[DFT-r2SCAN] Na3Bi2MnS6 in C2/m: net magnetization = 0.33 Bohr magnetons per atom
[r²SCAN+rVV10 with HSE06 band edges] CsLiHgS2 in Cmme, substitutional nitrogen on the sulfur site: E_ZPL (hole capture, initial charge -1) = 2.05 eV, relaxation energy E_rel (hole capture, initial charge -1) = 0.64 eV, ⟨ħω⟩ (h⁺ capture, initial q = -1) = 34 meV, classical activation barrier to radiationless hole capture at a centre of charge -1 = 0.79 eV, peak emission energy E_em for hole capture at charge -1 (if radiative) = 1.42 eV, emission linewidth at room temperature for hole capture by the -1 charge state = 0.46 eV
[r²SCAN+rVV10] Sb2Te3(0001) deposited on CdP2(100): interfacial work of separation = 0.401 J/m^2, shortest interatomic distance across the interface = 2.95 Å, dipole potential step across the interface = -0.106 eV
[r²SCAN+rVV10 with HSE06 band edges] Ga2TeSe2 in I41md, tellurium antisite on the gallium site (remark: further charges may be stable; From another starting structure this defect rearranged the whole cell, so a lower form exists, its energies are upper limits, and its levels may be wrong): zero-phonon line for electron capture in charge state 0 = 1.38 eV, Franck–Condon relaxation energy on electron trapping by the 0 charge state = 0.46 eV, average vibrational quantum for electron capture by a centre of charge 0 = 17 meV, lower bound on the Huang–Rhys factor S for electron capture in charge state 0 = 28.1, classical barrier for nonradiative electron capture in the 0 charge state = 0.45 eV, photoluminescence peak energy for radiative recombination of a conduction-band electron with the defect in charge state 0 = 0.92 eV
[DFT-r2SCAN] Li2SrTiO4 in P3121: principal component of the electric field gradient at the lithium site = -0.145 ×10²¹ V/m², Li quadrupolar asymmetry parameter η_Q = 0.44, magnitude of C_Q(Li) = 0.140 MHz, maximum lithium nuclear quadrupole resonance (NQR) frequency = 0.072 MHz, principal component of the electric field gradient at the strontium site = 6.41 ×10²¹ V/m², Sr quadrupolar asymmetry parameter η_Q = 0.71
[DFT-PBEsol] MgHfIrTl in F-43m, on the lattice of MgHfIrAl: minimum optical phonon frequency ω_min at the Γ point (imaginary modes negative) = 149.6 cm-1, optical birefringence (extraordinary minus ordinary) = 0.000
[PBEsol+DMFT] Zr11TaCo2Ga4 in Amm2: largest long-lived d-shell local moment in the paramagnetic state = 0.064 Bohr magnetons, max. d-shell μ_inst = 1.445 Bohr magnetons
[r²SCAN+rVV10] Al2SnS4 in Pccn: modulus of elasticity in shear = 21 GPa, tensile modulus = 51 GPa
[DFT-r2SCAN] Ba2Rh2In in Immm: absorptive part of the interband relative permittivity at 0.5 eV = 32, absorptive part of the interband relative permittivity at 0.75 eV = 28, absorptive part of the interband relative permittivity at 1 eV = 22, absorptive part of the interband relative permittivity at 1.25 eV = 24, absorptive part of the interband relative permittivity at 1.5 eV = 19, absorptive part of the interband relative permittivity at 2 eV = 15
[DFT-r2SCAN] V4RhAu3 in I4/mmm (remark: doubtful: the cells may be in different spin or electronic states, so their differences needn't come from the stated change): minimum optical phonon frequency ω_min at the Γ point (imaginary modes negative) = 54.94 cm-1
[DFT-r2SCAN] La5Ru2Sb in I4/mcm: unscreened free-carrier plasma energy ħω_p = 2.33 eV, lowest principal unscreened plasma frequency = 2.16 eV, energy of the lowest plasmon mode = 11.89 eV, absorptance averaged over the solar spectrum in the opaque limit = 43 %, daylight transmittance of a 10 nm film = 22 %, hyperbolic window width = 0.00 eV
[HISS+SOC] ZrNiGe in P-62m: density of states within about 0.2 eV of the Fermi energy = 0.249 states/eV per atom